Task: estimate the hybrid DFT (HSE06) result for a random solid solution of CuW₀.₃₇₅Mo₀.₆₂₅O₄ (No. 2).
Answer: theoretical band gap 3.37 eV

Q: What does DFT (r2SCAN) give for Zr₃Fe₈Co (No. 160)?
A: The states at the Fermi level is 0.79 per eV per atom.

Task: estimate the r2SCAN+rVV10 result for the (101) surface of HoZrSb (I4/mmm) (ending in Ho over Zr).
Answer: work function 3.49 eV

Q: What does DFT (r2SCAN) give for CsCr₅S₈ (No. 12)?
A: The distance to the next valence band of its spin is 0.08 eV.

Q: What does DFT (r2SCAN) give for hexagonal lithium borohydride (No. 186)?
A: The theoretical least direct gap is 7.67 eV.

Task: estimate the r2SCAN+rVV10 result for GeTe₂ (germanium ditelluride) (No. 122).
Answer: electron density of states mass 0.60 m_e, effective density of conduction states at 300 K 1.2e+19 per cm³, distance to the next conduction band 0.00 eV, hole mass 0.46 m_e, hole density of states mass 0.45 m_e and effective density of valence states at 300 K 7.6e+18 per cm³

Q: What does r2SCAN+rVV10 give for SrCa₈As₆ (No. 148) (T/K = 300)?
A: The cubic forces at classical thermal displacements percent of harmonic is 18, the four phonon percent of heat carrying phonons scattering is 6 and the tunnelling percent of conductivity is 14.

Q: What does r2SCAN+rVV10 give for Bi₃S₄ (No. 166)?
A: The barrier to sliding is 2.19 meV/Å² and the barrier to sliding, at the harder gap if there are two is 2.19 meV/Å².

Q: What does r2SCAN+rVV10 give for amorphous Sb35Ag7Se58 (remark: a learned potential made the glass)?
A: The density is 5.47 g/cm³.

Q: What does r2SCAN+U give for FeAsO₄ (ferric arsenate) (No. 152)?
A: The bulk over shear modulus is 1.68, the longitudinal sound speed is 3.51 km/s, the transverse sound speed is 2.02 km/s, the mean sound speed is 2.24 km/s, the Debye temperature is 272 K and the minimum lattice thermal conductivity is 0.70 W/(m K).

Q: What does r2SCAN+rVV10 give for ordered Cs₀.₂₅Rb₀.₅K₀.₂₅Cl (No. 10)?
A: The mean Bader basin volume (Cs) is 38.1 Å³, the mean Bader basin volume (Rb) is 29.0 Å³, the mean Bader basin volume (K) is 23.1 Å³ and the mean Bader basin volume (Cl) is 40.0 Å³.

Task: estimate the hybrid DFT (HSE06) result for Hg3UCl6 (C2/c).
Answer: theoretical band gap 0.00 eV

Q: What does DFT (r2SCAN) give for Sc₅Ag (No. 8)?
A: The plasma frequency is 1.50 eV, the rms Fermi velocity is 1.73 ×10⁵ m/s, the lowest plasma frequency is 0.72 eV and the highest plasma frequency is 2.32 eV.

Task: estimate the r2SCAN+rVV10 result for ZrW2O8 (P-3m1).
Answer: electrons per atom (filled shells, Zr 4d) 1.6, band centre from the valence band top (filled shells, Zr 4d) -3.25 eV, electrons per atom (filled shells, W 5d) 3.1, band centre from the valence band top (filled shells, W 5d) -3.47 eV, electrons per atom (filled shells, O 2p) 4.8 and band centre from the valence band top (filled shells, O 2p) -1.94 eV

Task: estimate the DFT (r2SCAN) result for ordered BaSr₀.₅Ca₃.₅Zn (No. 107).
Answer: lowest optical phonon at the zone centre (negative if imaginary) 31.99 cm⁻¹

Task: estimate the r2SCAN + SOC result for p-type transport in Pt₂In₂O₇ (No. 227).
Answer: highest power factor over relaxation time (with a coefficient of at least 100 microvolt per K, 300 K) 5.7 ×10¹⁰ W/(m K² s)